When tetragonal Y3Ir2Pd (space group #123) is calculated with r2SCAN meta-GGA, the magnitude of the spin contribution to the iridium magnetic moment in the presence of SOC is 0.22 μ_B. We ran r2SCAN meta-GGA on FeCo5Pt6 (space group Immm) and found that its magnitude of the spin contribution to the iron magnetic moment in the presence of SOC is 3.37 μ_B, its magnitude of the spin contribution to the cobalt magnetic moment in the presence of SOC is 2.19 μ_B, its magnitude of the spin contribution to the platinum magnetic moment in the presence of SOC is 0.38 μ_B and its total spin magnetic moment with spin-orbit coupling is 15.85 μB per formula unit. When SrScTiPt2 (space group I-4m2) is calculated with r2SCAN meta-GGA, the magnitude of the spin contribution to the titanium magnetic moment in the presence of SOC is 0.37 μ_B. We ran r2SCAN meta-GGA on Rh2CrSn (space group I4/mmm) and found that its magnitude of the spin contribution to the chromium magnetic moment in the presence of SOC is 3.11 μ_B.